Crystal  Symmetry  Theory  Remark  Magnetic moment [μB per formula unit]
austenitic Ni2MnGa  -  GGA-PBE  -  4.13
MnPd6In  No. 107  GGA-PBEsol  other calculations of this phase find no net moment  4.57
TiMnAu4  No. 12  r²SCAN  another spin order may be lower  4.53
RbPbAsO4  Pnma  r²SCAN  -  0.00
PrNbO4  No. 15  r²SCAN  4f moments left out  0.00
SmScSi  I4/mmm  GGA-PBEsol  -  6.04